Calculated properties

formula, symmetry, method, remark, result
Co4ZrHf, "F-43m, no. 216", r²SCAN, -, theoretical electronic band gap Eg with SOC included 0.00 eV
Al2ZnNi3, "P4/mmm, no. 123", GAM, without LO-TO splitting, highest Γ-point phonon frequency 335 cm-1
Ir12TiHf3, "P4/mmm, no. 123", r²SCAN, -, imaginary part of the interband dielectric function at 3 eV 21; imaginary part of the interband dielectric function at 5 eV 14
Ta2Zr2C3(101) slab, "C2/m, no. 12", r²SCAN, -, vacuum work function 3.66 eV
"crystalline W3Ir/Al2O3 interface, interfacial oxygen 7 nm⁻²", -, r²SCAN with HSE06 band edges, a learned potential made the glass; doubtful, Schottky barrier Φp 3.516 eV
Ge2O3F2, P-1, r²SCAN, -, closest Ge–O contact distance 1.73 angstrom; closest Ge–F contact distance 1.83 angstrom
"body-centered tetragonal In(110) deposited on tetragonal Hf3Si2(110), coincidence cell 4", -, r²SCAN+rVV10, -, W_sep 2.85 J m⁻²; minimum atom–atom distance between film and substrate 2.91 angstrom; Φ(In) − Φ(Hf3Si2) -0.0554 eV
Ni31Si12, "P321, no. 150", r²SCAN+D4, -, elastic stiffness coefficient c33 344 GPa; elastic stiffness coefficient c44 67.9 GPa; elastic stiffness coefficient c66 81.7 GPa